wurtzite GaN (P63mc), O on N's site next to interstitial F
functional: r2SCAN
remark: O_N–F_i(+2) can rearrange into a lower defect
(2+/0) level relative to the valence band maximum: -0.49 eV

Sr2Au4In3Sn (No. 115)
functional: r2SCAN
ħω_p: 4.72 eV
rms electron group velocity at EF: 7.32 ×10⁵ m/s
ρ0λ product: 16.8 ×10⁻¹⁶ Ω m²
minimum plasma frequency: 2.71 eV
maximum plasma frequency: 5.45 eV
resistivity–mean free path product along the best axis: 12.5 ×10⁻¹⁶ Ω m²